DFT results

DFT-r2SCAN predicts that Y2Rh5SnSi2 [P4/mbm] has an energy above the ground-state hull of 32 meV per atom, an E_coh of 5.80 eV atom⁻¹, an electronic density of states at the Fermi level N(E_F) of 0.44 per eV per atom, a γ_band of 10.4 mJ/(mol K²), a crystallographic density D_x of 8.64 g/cm3 and an energy of formation including the spin-orbit interaction of -0.990 eV atom⁻¹.
DFT-r2SCAN predicts that KNO3-IV has a phonon contribution to the entropy (T = 50 K) of 14.5 J/(mol K), a phonon contribution to the entropy (T = 100 K) of 46.0 J/(mol K), a phonon contribution to the entropy (T = 200 K) of 91.5 J/(mol K), a phonon contribution to the entropy (T = 298 K) of 123.0 J/(mol K), a phonon contribution to the entropy (T = 600 K) of 189.0 J/(mol K) and a phonon contribution to the entropy (T = 1000 K) of 245.5 J/(mol K). As measured, it has a standard entropy of 133 J/(mol K) (orthorhombic).
DFT-r2SCAN predicts that Ca5GaGe2 [I4/mcm] has an energy above the ground-state hull of 57 meV per atom, an E_coh of 3.25 eV atom⁻¹, an electronic density of states at the Fermi level N(E_F) of 0.41 per eV per atom, a γ_band of 7.76 mJ/(mol K²) and a crystallographic density D_x of 3.06 g/cm3.
DFT-r2SCAN gives beta′-MoO3 [P21/c] a constant-volume heat capacity at 50 K of 10.4 J/(mol K), a constant-volume heat capacity at 100 K of 30.4 J/(mol K), a constant-volume heat capacity at 200 K of 57.6 J/(mol K), a constant-volume heat capacity at 298 K of 72.4 J/(mol K), a constant-volume heat capacity at 600 K of 90.0 J/(mol K) and a constant-volume heat capacity at 1000 K of 96.0 J/(mol K). As measured, MoO3 (orthorhombic, Pnma) has a heat capacity of 75 J/(mol K) (298 K).
DFT-r2SCAN gives NbFeSi2 [Pbam] an energy above the ground-state hull of 31 meV per atom, an E_coh of 5.59 eV atom⁻¹, an electronic density of states at the Fermi level N(E_F) of 0.50 per eV per atom, a γ_band of 4.72 mJ/(mol K²) and a crystallographic density D_x of 6.49 g/cm3.
DFT-PBEsol predicts that PdBaAs [P-6m2] has a softest optical mode frequency at q = 0 (negative if unstable) of 83.66 cm-1, an average linear thermal expansion coefficient at 300 K of 11.28 ppm/°C, an α_⊥c(300 K) of 7.994 ppm/°C, an α_c at 300 K of 17.84 ppm/°C, a thermodynamic Grüneisen parameter γ_th at 300 K of 1.373 and a molar heat capacity at constant pressure and 300 K of 75.03 J/(mol K).
DFT-r2SCAN predicts that Pd8PtSb2 [Immm] has an energy above the ground-state hull of 21 meV per atom, an E_coh of 4.27 eV atom⁻¹, an electronic density of states at the Fermi level N(E_F) of 0.53 per eV per atom, a γ_band of 13.6 mJ/(mol K²), a crystallographic density D_x of 11.84 g/cm3 and an energy of formation including the spin-orbit interaction of -0.300 eV atom⁻¹.
r²SCAN, harmonic predicts that Sr3Pd15Bi2 [P4/mmm] has a first phonon band gap edge ratio from r2SCAN (upper/lower, 1 when there is no gap) of 1, an E_ZPE (r2SCAN) of 19.4 meV per atom and a r2SCAN vibrational entropy at 298 K of 890 J/(mol K).
PBEsol+DMFT gives Ti3Sn [Pm-3n] an electronic specific heat coefficient C_el/T of 20.080 mJ/(mol K²).
DFT-r2SCAN predicts that La2PdAl6Si4 [R-3m] has an energy above the ground-state hull of 0.0 meV per atom, an E_coh of 4.54 eV atom⁻¹, an electronic density of states at the Fermi level N(E_F) of 0.25 per eV per atom, a γ_band of 7.7 mJ/(mol K²) and a crystallographic density D_x of 4.06 g/cm3.
r²SCAN+rVV10 gives Rb8I4Br3Cl [R-3m] a constant-volume heat capacity at 50 K of 285 J/(mol K), a constant-volume heat capacity at 100 K of 365 J/(mol K), a constant-volume heat capacity at 200 K of 390 J/(mol K), a constant-volume heat capacity at 298 K of 395 J/(mol K), a constant-volume heat capacity at 600 K of 398 J/(mol K) and a constant-volume heat capacity at 1000 K of 398 J/(mol K).
DFT-r2SCAN gives La3Cu7Zn2 [R-3m] an energy above the ground-state hull of 61 meV per atom, an E_coh of 3.66 eV atom⁻¹, an electronic density of states at the Fermi level N(E_F) of 0.61 per eV per atom, a γ_band of 17.2 mJ/(mol K²) and a crystallographic density D_x of 7.87 g/cm3.